Q: What does r2SCAN give for the ruthenium titanium germanide Ru2TiGe in P4/mmm?
A: The G is 121 GPa, the modulus of elasticity is 311 GPa, the Poisson's coefficient ν is 0.29, the volumetric mass density is 9.71 g/cm^3, the bulk modulus under hydrostatic loading is 244 GPa and the universal anisotropy index A^U is 0.12.

Q: What does r2SCAN+rVV10 give for Ti2PS10 in P21212?
A: The G is 11.7 GPa, the modulus of elasticity is 28.5 GPa, the Poisson's coefficient ν is 0.22, the volumetric mass density is 2.39 g/cm^3, the bulk modulus under hydrostatic loading is 13.5 GPa and the universal anisotropy index A^U is 2.2.

Q: What does r2SCAN give for the zinc manganese sulfide ZnMn4S5 in I-4m2?
A: The G is 21 GPa and the modulus of elasticity is 56 GPa.

Task: estimate the r2SCAN result for BaAc2Al2TiO9 in P3m1.
Answer: G 121 GPa and modulus of elasticity 299 GPa

Q: What does r2SCAN give for Mg3SeO6 in R-3?
A: The G is 89.2 GPa, the modulus of elasticity is 223 GPa, the Poisson's coefficient ν is 0.25, the volumetric mass density is 4.04 g/cm^3, the bulk modulus under hydrostatic loading is 147 GPa and the universal anisotropy index A^U is 0.31.

Task: estimate the r2SCAN result for Pt12Zn3Ge in P4/mmm.
Answer: G 72.6 GPa, modulus of elasticity 197 GPa, Poisson's coefficient ν 0.36, volumetric mass density 18.2 g/cm^3, bulk modulus under hydrostatic loading 235 GPa and universal anisotropy index A^U 0.48

Q: What does r2SCAN give for TaV2B4 in Immm?
A: The G is 236 GPa, the modulus of elasticity is 561 GPa, the Poisson's coefficient ν is 0.19, the volumetric mass density is 8.52 g/cm^3, the bulk modulus under hydrostatic loading is 298 GPa and the universal anisotropy index A^U is 0.10.

Task: estimate the r2SCAN result for Hf4C3P in R-3m.
Answer: G 162 GPa, modulus of elasticity 388 GPa, Poisson's coefficient ν 0.20, volumetric mass density 11.8 g/cm^3, bulk modulus under hydrostatic loading 214 GPa and universal anisotropy index A^U 0.06

Task: estimate the r2SCAN result for intermetallic Sr3Ag4In2 in C2/m.
Answer: G 14.0 GPa, modulus of elasticity 37.8 GPa, Poisson's coefficient ν 0.35, volumetric mass density 6.18 g/cm^3, bulk modulus under hydrostatic loading 40.2 GPa and universal anisotropy index A^U 0.54

Q: What does r2SCAN give for ZnBe4PoTe4 in R3m?
A: The G is 36 GPa and the modulus of elasticity is 89 GPa.

Q: What does r2SCAN+U give for Ni3SeO6 in R3?
A: The G is 91 GPa and the modulus of elasticity is 234 GPa.

Q: What does r2SCAN give for ZnSiN2 in Pmc21?
A: The G is 121 GPa and the modulus of elasticity is 306 GPa.